Computed values

formula  symmetry  system  method  remark  result
zinc diphosphide  P6₃/mmc  using the HgP₂ cell parameters  BEEF-vdW  doubtful: it relaxed to a cell whose proportions differ from the given one's by over 8%  lowest zone-center optical phonon frequency (negative if imaginary) -68.84 cm⁻¹
CrTl₂NaF₆  Fm-3m  -  r²SCAN+U  -  high-frequency edge of the phonon DOS 557 cm⁻¹; maximum ω_LO(Γ) 556 cm⁻¹; phonon band centre 219 cm⁻¹; T_D derived from the average phonon frequency 421 K; largest gap in the vibrational density of states (VDOS) 111 cm⁻¹; phonon zero-point energy E_ZP 40.8 meV per atom
Ca2(SO3)(SO4)  P-1  electrons  HSE06 + spin-orbit coupling  -  max. power factor/τ (T = 300 K) 13 ×10¹⁰ W/(m K² s); max. power factor/τ (T = 600 K) 21 ×10¹⁰ W/(m K² s); max. power factor/τ (T = 900 K) 25 ×10¹⁰ W/(m K² s)
Mn₃CaRb₄F₁₂  Im-3m  -  r²SCAN+U  -  average Bader volume of Rb 24.0 Å³; average Bader volume of Ca 11.0 Å³; average Bader volume of Mn 9.8 Å³; average Bader volume of F 15.0 Å³